Task: estimate the DFT-r2SCAN result for Co2La8Ca in C2/m.
Answer: 450 nm reflectance 57 %, 550 nm reflectance 61 %, 633 nm reflectance 61 % and 650 nm reflectance 61 %

Task: estimate the DFT-r2SCAN result for AuNi2Se4 in P-1.
Answer: elastic constant C45 -2.4 GPa, elastic constant C46 0.0 GPa and elastic constant C56 10.0 GPa

Q: What does r²SCAN+U give for Re2CoCsO8 in C2/m?
A: The NV (300 K) is 1.6e+20 cm⁻³, the spacing between the uppermost valence band and the next one of like spin is 0.05 eV and the energy separation between the spin-up and spin-down valence-band maxima is 1.23 eV.

Q: What does PBEsol with spin–orbit coupling give for CaAu2Si2 in I4/mmm?
A: The room-temperature resistivity is 15 μΩ-cm.